Calculated properties

Q: What does PBEsol+DMFT give for HfNiP (space group P$\bar{6}$m2) (ε$_{biax}$ = +1.2% in the (0001) plane)?
A: The linear specific heat coefficient γ is 4.443 mJ/(mol K²).

Q: What does PBEsol+DMFT give for CoNi$_{3}$Cu$_{2}$In$_{2}$ (space group Fmmm)?
A: The linear specific heat coefficient γ is 50.392 mJ/(mol K²).

Q: What does PBEsol+DMFT give for Nb$_{2}$SnReSe$_{8}$ (space group Cm) (ε_[010] = +2.25%, uniaxial)?
A: The linear specific heat coefficient γ is 12.19 mJ/(mol K²).

Task: estimate the PBEsol+DMFT result for NbB$_{3}$ (space group R$\bar{3}$m).
Answer: linear specific heat coefficient γ 4.104 mJ/(mol K²)

Q: What does PBEsol+DMFT give for Rh$_{7}$Al (space group Fm$\bar{3}$m)?
A: The linear specific heat coefficient γ is 22.536 mJ/(mol K²).

Task: estimate the PBEsol+DMFT result for Co8Ni2Pt (space group C2/m).
Answer: linear specific heat coefficient γ 204.1 mJ/(mol K²)

Q: What does PBEsol+DMFT give for MnCo5As (space group P4/mmm)?
A: The linear specific heat coefficient γ is 50.015 mJ/(mol K²).

Task: estimate the PBEsol+DMFT result for Co$_{5}$Li (space group P4/mmm).
Answer: linear specific heat coefficient γ 84.78 mJ/(mol K²)

Q: What does PBEsol+DMFT give for MoCo3Si4 (space group R3)?
A: The linear specific heat coefficient γ is 16.864 mJ/(mol K²).

Q: What does PBEsol+DMFT give for Cr$_{2}$C (space group I4/mcm)?
A: The linear specific heat coefficient γ is 7.527 mJ/(mol K²).

Q: What does PBEsol+DMFT give for Ni$_{5}$In$_{2}$Pb (space group I4/mmm)?
A: The linear specific heat coefficient γ is 20.672 mJ/(mol K²).

Task: estimate the PBEsol+DMFT result for NdCo2P2 (space group I4/mmm).
Answer: linear specific heat coefficient γ 33.420 mJ/(mol K²)

Task: estimate the PBEsol+DMFT result for the TiZn$_{6}$(0001) surface (space group R$\bar{3}$m) (slab thickness = 6.9 Å).
Answer: linear specific heat coefficient γ 11.410 mJ/(mol K²)

Q: What does PBEsol+DMFT give for Ru$_{5}$IrNi$_{3}$ (space group P31m)?
A: The linear specific heat coefficient γ is 40.905 mJ/(mol K²).

Task: estimate the PBEsol+DMFT result for Ta$_{4}$WV (space group P4/mmm).
Answer: linear specific heat coefficient γ 19.770 mJ/(mol K²)

Task: estimate the PBEsol+DMFT result for Ti4MoC2N3 (space group R3m).
Answer: linear specific heat coefficient γ 9.58 mJ/(mol K²)

Q: What does PBEsol+DMFT give for CoCu$_{6}$Al (space group P4/mmm)?
A: The linear specific heat coefficient γ is 14.944 mJ/(mol K²).

Q: What does PBEsol+DMFT give for the CaRuCoSi$_{2}$(100) surface (space group I$\bar{4}$m2) (slab thickness = 6.0 Å) (remark: doubtful: the k-mesh, or the interpolation on it, may be too coarse)?
A: The linear specific heat coefficient γ is 17.815 mJ/(mol K²).

Q: What does PBEsol+DMFT give for Mn$_{2}$AlB$_{2}$ MAB phase (ε$_{biax}$ = -1.2% in the (001) plane)?
A: The linear specific heat coefficient γ is 22.495 mJ/(mol K²).

Task: estimate the PBEsol+DMFT result for the beta-TiCu$_{4}$(001) surface (slab thickness = 12.8 Å).
Answer: linear specific heat coefficient γ 10.330 mJ/(mol K²)

Q: What does PBEsol+DMFT give for ZrRuCoMg (space group F-43m)?
A: The linear specific heat coefficient γ is 8.684 mJ/(mol K²).

Q: What does PBEsol+DMFT give for ZnVO$_{3}$ (space group Pnma)?
A: The linear specific heat coefficient γ is 28.855 mJ/(mol K²).

Q: What does PBEsol+DMFT give for TiAlN$_{2}$ (space group P3m1)?
A: The linear specific heat coefficient γ is 9.620 mJ/(mol K²).

Task: estimate the PBEsol+DMFT result for CoFe$_{2}$Se$_{4}$ (space group C2/m).
Answer: linear specific heat coefficient γ 34.356 mJ/(mol K²)